Calculated properties

According to r2SCAN with HSE06 band edges, an erbium atom occupying a hafnium lattice site in trigonal Hf2N2S (P-3m1, #164) (remark: 4f levels left out) has a charge-state transition level (0/−) referenced to the VBM of 0.01 eV and a charge-state transition level (0/−) under the CBM of 1.75 eV.
According to r2SCAN+rVV10 with HSE06 band edges, an arsenic atom occupying a selenium lattice site in γ-InSe (Wyckoff site 3a, x = 0, y = 0, z = 0.28) has a charge-state transition level (0/−) referenced to the VBM of 0.04 eV and a charge-state transition level (0/−) under the CBM of 1.10 eV.
According to r2SCAN meta-GGA, a carbon interstitial paired with a fluorine interstitial defect in 4H-SiC (remark: the host may rearrange around C_i–F_i(0)) has a charge-state transition level (0/−) referenced to the VBM of 1.93 eV.
According to r2SCAN+rVV10 with HSE06 band edges, a lithium atom occupying a zinc lattice site in orthorhombic Zn4CdTe4Se (Imm2, #44) (Wyck. 4d, x/a = 0, y/b = 0.4, z/c = 0.03) has a charge-state transition level (0/−) referenced to the VBM of 0.04 eV and a charge-state transition level (0/−) under the CBM of 1.98 eV.
At the DD-RSH-CAM level, K on Ba's site in BaAl4O7 (Pmn21) (remark: further charges may be stable) shows a charge-state transition level (0/−) referenced to the VBM of 2.63 eV and a charge-state transition level (0/−) under the CBM of 5.75 eV.
At the DD-RSH-CAM level, an oxygen vacancy defect in Rh2O3(II) (Wyckoff 4c, x = 0, y = 0.55, z = 0.25) shows a charge-state transition level (0/−) referenced to the VBM of 1.52 eV and a charge-state transition level (0/−) under the CBM of 1.03 eV.
At the DD-RSH-CAM level, a hydrogen interstitial defect in rhombohedral BiSb3Te6 (R-3m, #166) (remark: further charges may be stable) shows a charge-state transition level (+/−) referenced to the VBM of 0.30 eV and a charge-state transition level (+/−) under the CBM of 0.08 eV.
According to DD-RSH-CAM, interstitial H in MgHg2Se3 (Imm2) has a charge-state transition level (+/0) referenced to the VBM of 1.33 eV and a charge-state transition level (+/0) under the CBM of 0.00 eV.
At the DD-RSH-CAM level, a sulfur atom occupying an oxygen lattice site in alphaII-VO5P (Wyckoff 2c, x = 0.25, y = 0.25, z = 0.75) shows a charge-state transition level (+/0) referenced to the VBM of 2.69 eV and a charge-state transition level (+/0) under the CBM of 2.06 eV.
At the HSE06 hybrid DFT level, Cd vacancy in Cd3BeS4 (I-42m) (site 2a at 0 0 0) shows a charge-state transition level (2+/−) referenced to the VBM of 0.95 eV, a charge-state transition level (2+/−) under the CBM of 1.75 eV, a charge-state transition level (−/2−) referenced to the VBM of 1.00 eV and a charge-state transition level (−/2−) under the CBM of 1.71 eV.
At the r2SCAN+rVV10 with HSE06 band edges level, molybdenum on the tellurium site in 2H-MoTe2 (P63/mmc, #194) shows a charge-state transition level (+/0) referenced to the VBM of 0.51 eV, a charge-state transition level (+/0) under the CBM of 0.68 eV, a charge-state transition level (0/−) referenced to the VBM of 0.66 eV and a charge-state transition level (0/−) under the CBM of 0.53 eV.
At the HSE06 hybrid DFT level, a hydrogen interstitial defect in rhombohedral AlZnPSe (R3m, #160) shows a charge-state transition level (+/−) referenced to the VBM of 1.52 eV and a charge-state transition level (+/−) under the CBM of 1.40 eV.
According to r2SCAN meta-GGA, a platinum atom occupying a hafnium site in melt-quenched amorphous HfO (atomic ratio Hf:O = 33.3:66.7) (avg. over sites) (remark: the same calculation in HSE06 failed its lab check; a learned potential made the glass) has a charge-state transition level (+/0) referenced to the VBM of 0.45 eV, a charge-state transition level (0/−) referenced to the VBM of 1.97 eV, a charge-state transition level (−/2−) referenced to the VBM of 1.48 eV, a charge-state transition level (2−/3−) referenced to the VBM of 3.17 eV, a charge-state transition level (3−/4−) referenced to the VBM of 2.62 eV and a charge-state transition level (0/2−) referenced to the VBM of 1.73 eV.
At the HSE06 hybrid DFT level, interstitial H in Cs(NH3)NH2 (Pnma) shows a charge-state transition level (+/−) referenced to the VBM of 3.20 eV and a charge-state transition level (+/−) under the CBM of 0.73 eV.
At the HSE06 hybrid DFT level, a titanium atom occupying an aluminum lattice site in berlinite (AlPO4) shows a charge-state transition level (+/0) referenced to the VBM of 3.90 eV and a charge-state transition level (+/0) under the CBM of 3.81 eV.
At the r2SCAN with HSE06 band edges level, F on O's site in Sr3WO6 (R-3) (site 18f at 0.03 0.18 0.41) (remark: further charges may be stable) shows a charge-state transition level (+/0) referenced to the VBM of 3.59 eV and a charge-state transition level (+/0) under the CBM of 1.15 eV.
At the r2SCAN with HSE06 band edges level, a fluorine atom occupying a selenium lattice site in rhombohedral AlGaZn3Se6 (R3, #146) (Wyckoff site 3a, x = 0, y = 0, z = 0.63) (remark: further charges may be stable) shows a charge-state transition level (+/−) referenced to the VBM of 2.40 eV and a charge-state transition level (+/−) under the CBM of 0.19 eV.
According to PBE0, La on Zr's site next to Mg on Hf's site in HfZrO4 (Pc) (an ordered alloy) (remark: the host may rearrange around La_Zr–Mg_Hf(0); the host may rearrange around La_Zr–Mg_Hf(-1)) has a charge-state transition level (0/−) referenced to the VBM of 1.45 eV.
At the HSE06 hybrid DFT level, a chlorine atom occupying an oxygen lattice site paired with a sulfur atom occupying an oxygen lattice site in β-Ga2O3 (remark: Cl_O–S_O(+5) may not be converged) shows a charge-state transition level (5+/3+) referenced to the VBM of 0.97 eV and a charge-state transition level (5+/3+) under the CBM of 3.22 eV.
According to r2SCAN with HSE06 band edges, C on O's site in β-B2O3 (Cmc21) (site 8b at 0.21 0.13 0.35) (remark: further charges may be stable) has a charge-state transition level (0/−) referenced to the VBM of 3.63 eV, a charge-state transition level (0/−) under the CBM of 7.00 eV, a charge-state transition level (−/2−) referenced to the VBM of 6.80 eV and a charge-state transition level (−/2−) under the CBM of 3.84 eV.
According to r2SCAN with HSE06 band edges, a hydrogen interstitial defect in marcasite FeS2 (Pnnm, #58) has a charge-state transition level (+/−) referenced to the VBM of 1.38 eV and a charge-state transition level (+/−) under the CBM of 0.86 eV.
According to HSE06 hybrid DFT, phosphorus on the indium site paired with a silicon atom occupying an indium lattice site in InP has a charge-state transition level (3+/2+) referenced to the VBM of 0.31 eV, a charge-state transition level (3+/2+) under the CBM of 1.04 eV, a charge-state transition level (2+/+) referenced to the VBM of 0.49 eV and a charge-state transition level (2+/+) under the CBM of 0.86 eV.
At the HSE06 hybrid DFT level, a hydrogen interstitial defect in petedunnite (ZnCaSi2O6) (C2/c, #15) shows a charge-state transition level (+/−) referenced to the VBM of 4.51 eV and a charge-state transition level (+/−) under the CBM of 1.66 eV.
At the HSE06 hybrid DFT level, an oxygen vacancy defect in okayamalite (Ca2SiB2O7) (8f site at (0.08, 0.18, 0.81)) (remark: further charges may be stable) shows a charge-state transition level (2+/0) referenced to the VBM of 3.65 eV, a charge-state transition level (2+/0) under the CBM of 4.08 eV, a charge-state transition level (0/−) referenced to the VBM of 6.27 eV, a charge-state transition level (0/−) under the CBM of 1.45 eV, a charge-state transition level (−/2−) referenced to the VBM of 6.49 eV and a charge-state transition level (−/2−) under the CBM of 1.23 eV.